compound & symmetry & case & theory & result \\
\hline
Ta4GaC3 & P63/mmc & - & HSE06 & D(E) averaged from about 0.4 eV below to about 0.4 eV above E$_{F}$ 0.259 states/eV per atom \\
hexagonal Zr$_{2}$AlN & P6$_{3}$/mmc & - & vdW-DF-cx & D(E) averaged from about 0.4 eV below to about 0.4 eV above E$_{F}$ 0.382 states/eV per atom \\
Mo2WPt6Cu3 & Cmmm & - & r²SCAN+SOC & D(E) averaged from about 0.4 eV below to about 0.4 eV above E$_{F}$ 0.523 states/eV per atom \\
tetragonal ZrPd$_{2}$Si$_{2}$ & I4/mmm & - & MS-PBEl & D(E) averaged from about 0.4 eV below to about 0.4 eV above E$_{F}$ 0.497 states/eV per atom \\
rhombohedral WPt$_{5}$ & R32 & neutral Pt vacancy (next to 10 Pt and 2 W), 24-atom host supercell & PBEsol & D(E) averaged from about 0.4 eV below to about 0.4 eV above E$_{F}$ 0.837 states/eV per atom \\
monoclinic Cu$_{4}$GaGe & C2/m & neutral Ga-on-Cu antisite (next to 7 Cu, 4 Ga and 1 Ge), 24-atom host supercell & HISS & D(E) averaged from about 0.4 eV below to about 0.4 eV above E$_{F}$ 0.164 states/eV per atom \\
tetragonal TiAu$_{2}$ & I4/mmm & - & LDA & D(E) averaged from about 0.4 eV below to about 0.4 eV above E$_{F}$ 0.775 states/eV per atom; largest local magnetic moment (spin contribution) 0.000 Bohr magnetons \\
trigonal Sc$_{3}$RuGa$_{3}$Ge$_{2}$ & P31m & - & HSE06 & D(E) averaged from about 0.4 eV below to about 0.4 eV above E$_{F}$ 0.193 states/eV per atom \\
monoclinic Nb$_{2}$Ag & C2/m & - & PBEsol & D(E) averaged from about 0.4 eV below to about 0.4 eV above E$_{F}$ 0.665 states/eV per atom; max. Γ phonon freq. (computed cell) 241.6 cm⁻¹ \\
cubic Ni$_{4}$AgSe$_{8}$ & F$\bar{4}$3m & +0.8% strain applied along the [111] axis & r²SCAN+rVV10 & D(E) averaged from about 0.4 eV below to about 0.4 eV above E$_{F}$ 0.540 states/eV per atom; E$_{strain}$ 0.243 meV atom⁻¹; σ (uniaxial, tension positive) 0.503 GPa \\
tetragonal TiTaMo$_{2}$ & P4mm & neutral H at an interstitial site, 32-atom host supercell & BEEF-vdW & D(E) averaged from about 0.4 eV below to about 0.4 eV above E$_{F}$ 0.959 states/eV per atom \\
tetragonal ScRhFeCd & I$\bar{4}$m2 & - & PBEsol & D(E) averaged from about 0.4 eV below to about 0.4 eV above E$_{F}$ 1.172 states/eV per atom; spin polarization ratio near the Fermi energy -66.82 %; largest local magnetic moment (spin contribution) 2.068 Bohr magnetons \\
tetragonal Ta$_{4}$V$_{4}$FeCo$_{3}$ & P422 & - & r2SCAN & D(E) averaged from about 0.4 eV below to about 0.4 eV above E$_{F}$ 1.080 states/eV per atom; enthalpy of mixing ΔH$_{mix}$ from the P4/nbm end members TaVCo and TaVFe -0.961 meV atom⁻¹ \\
δ-WN & P$\bar{6}$m2 & substitutional F impurity at the N site, 12.5% F substitution & HSE06 & D(E) averaged from about 0.4 eV below to about 0.4 eV above E$_{F}$ 0.319 states/eV per atom \\
Ba2MgSbO6 & Fm-3m & Bi substituting for Sb, 1 in 4 & r2SCAN & D(E) averaged from about 0.4 eV below to about 0.4 eV above E$_{F}$ 0.657 states/eV per atom \\
monoclinic Ti$_{4}$CoNiAl$_{5}$ & Pm & - & TM & D(E) averaged from about 0.4 eV below to about 0.4 eV above E$_{F}$ 0.602 states/eV per atom \\